We ran r2SCAN+rVV10 on Bi(SH)S (space group Pnma) and found that its calculated electronic band gap is 2.1 eV.